Calculated properties

triclinic C$_4$H$_{12}$Cl$_3$N$_4$O$_2$Rh (space group #2) by r2SCAN+rVV10 → energy above the convex hull 253 meV per atom, cohesive energy per atom 4.00 eV atom⁻¹, mass per unit volume 2.03 g/cm3
TaPuCsO6 (space group Imma, orthorhombic) by r2SCAN+U → energy above the convex hull 74 meV per atom, mass per unit volume 7.04 g/cm3
BaMgH3F (space group Cmcm) by DFT (r2SCAN) → energy above the convex hull 24 meV per atom, cohesive energy per atom 3.30 eV atom⁻¹, mass per unit volume 3.79 g/cm3
monoclinic ytterbium dioxide (space group #12) by DFT (r2SCAN) → energy above the convex hull 21 meV per atom, cohesive energy per atom 5.44 eV atom⁻¹, mass per unit volume 9.30 g/cm3, spin-orbit-corrected formation energy per atom -2.912 eV atom⁻¹
ZnB9N (space group R-3m, rhombohedral) by DFT (r2SCAN) → energy above the convex hull 1 meV per atom, cohesive energy per atom 5.88 eV atom⁻¹, mass per unit volume 3.42 g/cm3
CuCo2O4 (space group R3m) by r2SCAN+U (remark: One compound that might be among its lowest competing phases, Cu5Co19O32 (structure by analogy, space group R3m, with 56 atoms in its primitive cell), went uncalculated, so the energy above the hull may be too low) → energy above the convex hull 23 meV per atom
monoclinic Na$_2$CdUS$_4$ (sodium cadmium uranium sulfide) (space group #10) by DFT (r2SCAN) → energy above the convex hull 36 meV per atom, cohesive energy per atom 4.02 eV atom⁻¹, mass per unit volume 4.87 g/cm3
orthorhombic Li$_4$TiF$_7$ (lithium titanium fluoride) (space group #44) by r2SCAN+U → energy above the convex hull 27 meV per atom, mass per unit volume 2.39 g/cm3